Computed values

| Compound | Symmetry | System | Method | Remark | Result |
|---|---|---|---|---|---|
| Pm3̄m TiRu(100) on a Pm3̄m Ti₃InN(100) substrate | - | - | r2SCAN+rVV10 | - | work of separation (WoS) 6.13 J/m²; shortest film–substrate distance 2.07 Å; contact potential difference 0.34 eV |
| FeAl(BO₃)₂ | R3̄ | - | r2SCAN+U | - | Curie-Weiss temperature θ_CW -10 K |
| LaBiO₄ | I4₁/a | electrons | HSE06 + spin-orbit coupling | - | S (600 K, doping 1e+18 cm⁻³) -496 uV/K; S (600 K, doping 1e+19 cm⁻³) -301 uV/K; S (600 K, doping 1e+20 cm⁻³) -127 uV/K |
| fluorpyromorphite (Pb₅(PO₄)₃F) | - | - | r²SCAN | - | in-plane (ab) hole effective mass 16 m_0; c-axis hole effective mass 2.1 m_0 |
| Hf₂CrNi | P4/mmm | - | r²SCAN | - | local magnetic moment on Hf -0.19 Bohr magnetons; local magnetic moment on Cr 2.05 Bohr magnetons |
| K₂CrF₆ (potassium hexafluorochromate(IV)) | P6₃mc | - | r2SCAN+U | - | K 3p orbital occupancy per atom 6.0; band center ε_3p − E_VBM of occupied K states -10.60 eV; Cr 3d orbital occupancy per atom 3.7; band center ε_3d − E_VBM of occupied Cr states -3.30 eV; F 2p orbital occupancy per atom 5.6; band center ε_2p − E_VBM of occupied F states -2.91 eV |
| Hf₂Al₆Si | C2/m | - | r²SCAN | - | mean Bader basin volume V_Bader of Hf 16.0 Å3; mean Bader basin volume V_Bader of Al 16.5 Å3; mean Bader basin volume V_Bader of Si 20.8 Å3 |
| Ca2Si5N8 | Cc | - | r²SCAN | - | second-order elastic constant C11 328 GPa; second-order elastic constant C12 128 GPa; second-order elastic constant C13 105 GPa; second-order elastic constant C22 322 GPa; second-order elastic constant C23 100 GPa; second-order elastic constant C33 276 GPa |
| RuZn3 | I4/mmm | - | r²SCAN | - | mean Bader effective charge Q_B of Ru -0.52 e; mean Bader effective charge Q_B of Zn 0.17 e |
| BiRhS | P2₁3 | (210) slab | r2SCAN+rVV10 | - | surface energy σ 1.22 J/m² |
| Co₂Pt₂Cu₃ | C2/m | - | vdW-DF | doubtful: it includes the strain energy of another functional's geometry | formation enthalpy 0.03 eV per atom |
| Pr3CCl5 | C2/c | - | HSE06 | 4f levels left out | calculated electronic band gap 3.14 eV |